Simulation summary

Hf6CO in P-31c, dilute Te solute
functional: r²SCAN
remark: it replaces Hf; with a chemical potential of -0.06 eV for the replaced atom
solution energy relative to the elemental solute: 1.76 eV

rhombohedral bismuth in #166, dilute Co solute
functional: r²SCAN+rVV10
remark: it replaces Bi
solution energy relative to the elemental solute: 2.26 eV
enthalpy of solution at saturation: 2.26 eV
solute relaxation volume: -28.8 Å³ per solute atom
μ_solute: 1.7 μ_B

Ni3Sn4 in C2/m, dilute Ba solute
functional: r²SCAN
remark: it replaces Sn; with a chemical potential of 0.0 eV for the replaced atom
solution energy relative to the elemental solute: 0.82 eV

CoB in Pnma, dilute S solute
functional: r²SCAN
remark: it replaces B; with a chemical potential of -0.57 eV for the replaced atom
solution energy relative to the elemental solute: 2.53 eV